DFT results

Crystal, Symmetry, Case, Method, Remark, Result
V₂O₅, C2/m, "substitutional F on the O site (F(O)), Wyckoff site 4i, x = 0.15, y = 0, z = 0.48", r2SCAN+rVV10 with HSE06 band edges, further charges may be stable, no. of unpaired electrons for defect charge +1 0.00; no. of unpaired electrons for defect charge 0 1
LaSb5O12, R-3m, interstitial H, r2SCAN with HSE06 band edges, -, no. of unpaired electrons for defect charge +1 0.00; no. of unpaired electrons for defect charge 0 1; no. of unpaired electrons for defect charge -1 0.00
NaLi₂CuBr₄, I4̄2m, H at an interstitial site (Hᵢ), r2SCAN+rVV10 with HSE06 band edges, -, no. of unpaired electrons for defect charge +1 0.00; no. of unpaired electrons for defect charge 0 1; no. of unpaired electrons for defect charge -1 0.00
LiAlGe, F-43m, N on Ge's site, r2SCAN with HSE06 band edges, -, no. of unpaired electrons for defect charge +1 0.00; no. of unpaired electrons for defect charge 0 1
beta-NaBH₄, P4₂/nmc, substitutional Ca on the Na site (CaNa), r2SCAN with HSE06 band edges, -, no. of unpaired electrons for defect charge +1 0.00; no. of unpaired electrons for defect charge 0 1
ilmenite ZnSnO₃, -, substitutional Ce on the Zn site (CeZn), r2SCAN with HSE06 band edges, further charges may be stable, no. of unpaired electrons for defect charge +2 0.00; no. of unpaired electrons for defect charge +1 1
tetragonal As₂O₅, -, "substitutional W on the As site (WAs), 4a site at (0.1, 0.1, 0)", r2SCAN with HSE06 band edges, further charges may be stable, no. of unpaired electrons for defect charge +1 0.00; no. of unpaired electrons for defect charge 0 1
ordered Mg₀.₂₅Zn₀.₇₅S, P4̄3m, S-site vacancy (VS), r2SCAN with HSE06 band edges, -, no. of unpaired electrons for defect charge +2 0.00; no. of unpaired electrons for defect charge 0 0.00; no. of unpaired electrons for defect charge -1 1; no. of unpaired electrons for defect charge -2 0.00
CdZnS2, Pna21, interstitial Cd, r2SCAN with HSE06 band edges, -, no. of unpaired electrons for defect charge +2 0.00; no. of unpaired electrons for defect charge +1 1; no. of unpaired electrons for defect charge 0 0.00
wurtzite BeTe, P63mc, Fe on Be's site, r2SCAN with HSE06 band edges, -, no. of unpaired electrons for defect charge +1 5; no. of unpaired electrons for defect charge 0 4; no. of unpaired electrons for defect charge -1 3
Ca₂Ti₃O₈, C2/m, "Ca antisite on the Ti site (CaTi), 4h position, fractional coordinates 0, 0.27, 0.5", r2SCAN with HSE06 band edges, further charges may be stable, no. of unpaired electrons for defect charge -1 1; no. of unpaired electrons for defect charge -2 0.00
IrTe₆Br₃, R3̄c, substitutional Se on the Br site (SeBr), r2SCAN+rVV10 with HSE06 band edges, further charges may be stable, no. of unpaired electrons for defect charge 0 1; no. of unpaired electrons for defect charge -1 0.00